DFT results

We ran r2SCAN on monoclinic ZnTiNb$_{2}$O$_{8}$ [P2] and found that its C$_{11}$ is 294 GPa, its C$_{12}$ is 133 GPa, its C$_{13}$ is 152 GPa, its C$_{22}$ is 227 GPa, its C$_{23}$ is 106 GPa and its C$_{33}$ is 310 GPa. We ran HISS on orthorhombic Mg$_{5}$Pt$_{3}$ [Cmmm] (remark: doubtful: it relaxed to a cell whose proportions differ from the given one's by over 8%) and found that its theoretical bandgap is 0.00 eV.